First-principles data

- PdS2O6F2 (space group P-3): r²SCAN+rVV10 electron density of states mass 26 m_e, effective density of conduction states at 300 K 3.3e+21 per cm³, distance to the next conduction band of its spin 0.00 eV, distance to the conduction bottom of the other spin 3.09 eV, hole mass 3.0 m_e, hole density of states mass 6.5 m_e
- CsRbHfCl$_6$ (space group P$\bar{3}$1c): r²SCAN+rVV10 electron density of states mass 9.8 m_e, effective density of conduction states at 300 K 7.6e+20 per cm³, distance to the next conduction band 0.00 eV, hole mass 5.5 m_e, hole density of states mass 9.2 m_e, effective density of valence states at 300 K 7e+20 per cm³
- ZrW$_2$O$_8$ (space group P2$_1$3): r²SCAN electron density of states mass 9.7 m_e, effective density of conduction states at 300 K 7.5e+20 per cm³, distance to the next conduction band 0.00 eV, hole mass 7.4 m_e, hole density of states mass 11 m_e, effective density of valence states at 300 K 9.7e+20 per cm³
- CsKPdF$_6$ (space group P3m1): r²SCAN electron density of states mass 17 m_e, effective density of conduction states at 300 K 1.8e+21 per cm³, distance to the next conduction band 0.06 eV, hole mass 15 m_e, hole density of states mass 25 m_e, effective density of valence states at 300 K 3.2e+21 per cm³
- GeV$_4$S$_8$ (space group I$\bar{4}$m2): r²SCAN electron density of states mass 0.84 m_e, effective density of conduction states at 300 K 1.9e+19 per cm³, distance to the next conduction band of its spin 0.52 eV, hole mass 4.1 m_e, hole density of states mass 6.2 m_e, effective density of valence states at 300 K 3.9e+20 per cm³
- (H3O)AsF6 (space group P-1): r²SCAN+rVV10 electron density of states mass 0.78 m_e, effective density of conduction states at 300 K 1.7e+19 per cm³, distance to the next conduction band 1.03 eV, hole mass 13 m_e, hole density of states mass 10 m_e, effective density of valence states at 300 K 8.5e+20 per cm³
- stannite-type Cu$_2$FeGeS$_4$: r²SCAN electron density of states mass 3.7 m_e, effective density of conduction states at 300 K 1.8e+20 per cm³, distance to the next conduction band of its spin 0.25 eV, hole mass 2.6 m_e, hole density of states mass 3.4 m_e, effective density of valence states at 300 K 1.6e+20 per cm³
- Li$_2$NbO$_2$N (space group C2/c): r²SCAN electron density of states mass 0.66 m_e, effective density of conduction states at 300 K 1.4e+19 per cm³, distance to the next conduction band 1.32 eV, hole mass 0.79 m_e, hole density of states mass 2.7 m_e, effective density of valence states at 300 K 1.1e+20 per cm³